DFT results

With r2SCAN+rVV10, we obtain for NdTbH2I4 [P-6m2] a hole eff. mass (ab plane) of 1.4 m₀ and a mh* along c of 1.5 m₀. With r2SCAN, we obtain for PdPtS2 [Pmmm] (at 600 K) a 50% quantile of the κL-weighted phonon frequency distribution for a 100 nm grain size of 84 cm⁻¹ and a 90% quantile of the κL-weighted phonon frequency distribution for a 100 nm grain size of 158 cm⁻¹. With r2SCAN, we obtain for BiCuO2 [R-3m] an energy above the hull (EAH) of 141 meV atom⁻¹, an atomisation energy per atom of 3.84 eV atom⁻¹, a mass per unit volume of 7.35 g/cm3 and an E_form (SOC) of -0.753 eV atom⁻¹. With HSE06, we obtain for monoclinic Ba6Bi3Sb [#14] a calculated band gap of 1.0 eV. With r2SCAN+U, we obtain for monoclinic V3O5F3 [#9] a shear modulus of elasticity of 46.0 GPa, a Young modulus of 111 GPa, a Poisson's ratio of 0.21, a mass per unit volume of 3.91 g/cm3, a bulk modulus −V(∂P/∂V) of 62.2 GPa and an A^U of 0.22. Calculations on RaFe2(PO4)2 [P-1] with r2SCAN+U yield a mean atomic volume of 13 Å³/atom. With r2SCAN, we obtain for BaY2Ag3 [P4/mmm] a zz component of the Ba electric-field-gradient tensor in its principal axis system of -12.5 ×10²¹ V/m², a Ba-site field-gradient asymmetry parameter of 0.00, a Ba quadrupolar coupling magnitude of 71.6 MHz, a frequency of the uppermost Ba NQR line of 35.8 MHz, a zz component of the Y electric-field-gradient tensor in its principal axis system of 3.19 ×10²¹ V/m² and an Y-site field-gradient asymmetry parameter of 0.00. With PBEsol+SOC, we obtain for tetragonal Co2AuSn [#123] ((100) biaxial strain, ε∥ = +2%, ε⊥ = 0) a density of states within about 0.2 eV of the Fermi energy of 0.891 states/eV per atom, a max. atomic spin moment ms of 0.683 μB and a maximum absolute site-resolved orbital moment m_orb of 0.033 μB. Calculations on tetragonal CoNi2 [#139] with r2SCAN yield a Co-3d N(EF) per eV per Co atom of 0.77 and a Ni-3d N(EF) per eV per Ni atom of 0.61. Calculations on triclinic C16H36N4NiO4P2S4 [#2] with r2SCAN+rVV10 yield a N 2p electron count per atom (filled states) of 3.6, a centroid of the occupied N 2p PDOS (E_VBM = 0) of -4.85 eV, a H 1s electron count per atom (filled states) of 0.6, a centroid of the occupied H 1s PDOS (E_VBM = 0) of -5.54 eV, a Ni 3d electron count per atom (filled states) of 8.8 and a centroid of the occupied Ni 3d PDOS (E_VBM = 0) of -1.01 eV. With vdW-DF2, we obtain for sigma-Ta2Al a formation energy from the elements of -0.2 eV atom⁻¹. When it is measured, the formation enthalpy is -0.118 eV/atom (298 K, Knudsen effusion mass spectrometry). With r2SCAN+rVV10, we obtain for tetragonal Y5Bi4Se [#87] a zz component of the Bi electric-field-gradient tensor in its principal axis system of -1.24 ×10²¹ V/m², a Bi-site field-gradient asymmetry parameter of 0.80, a Bi quadrupolar coupling magnitude of 12.6 MHz, a frequency of the uppermost Bi NQR line of 1.99 MHz, a zz component of the Se electric-field-gradient tensor in its principal axis system of 1.61 ×10²¹ V/m² and a Se-site field-gradient asymmetry parameter of 0.00.